Simulation summary

Crystal; Symmetry; Theory; Largest atomic magnetic moment [μ_B]; Saturation magnetic polarisation J_s [T]; abs((N_↑ − N_↓)/(N_↑ + N_↓)) at E_F [%]; Energy gain of the FM state over the most stable alternative spin configuration [meV per magnetic atom]
NiBe2; I4/mmm; DFT-r2SCAN; 0.36; 0.16; 14; 4.5